Simulation summary

According to the study of a defect in DD-RSH-CAM (on r²SCAN's structures), interstitial O in BaSrO2 [R-3m] has a defect's donor level by DD-RSH-CAM, below the conduction-band bottom of 4.32 eV, a defect's acceptor level by DD-RSH-CAM, above the valence-band top of 3.69 eV and a defect's deepest level by DD-RSH-CAM, from the nearer band edge of 1.69 eV.
According to the study of a defect in DD-RSH-CAM (with r²SCAN's lattice and size correction), a manganese atom occupying an aluminum lattice site in alpha-alumina has a defect's donor level by DD-RSH-CAM, below the conduction-band bottom of 7.18 eV and a defect's acceptor level by DD-RSH-CAM, above the valence-band top of 4.50 eV.